Computed values

[DFT (PBE)] Ru2AcB2 (Fddd), (111) slab: electron work function = 2.71 eV
[r2SCAN meta-GGA] L12 GaPt3 (Pm-3m), (110) slab: electron work function = 5.05 eV
[PBE+rVV10L] tungsten sulfoselenide, As_Se center in a sheet, 25% As doping (remark: doubtful): electron work function = 5.39 eV
[r2SCAN+rVV10] HfLuH4 (P4/mmm), (112) slab: electron work function = 2.72 eV
[DFT (PBE)] CsRh4Pb4 (I4/m), (100) surface: electron work function = 3.00 eV
[DFT-LDA] carbon, freestanding sheet, uniaxially strained by +3% along a shortest lattice vector (remark: doubtful): electron work function = 4.59 eV
[DFT (PBE)] NiCo2Fe3 (Cmmm), (100) slab, thickness t = 7.8 Å: electron work function = 4.73 eV
[r2SCAN meta-GGA] Ti3N2S (P4/nmm), (001) surface: electron work function = 4.17 eV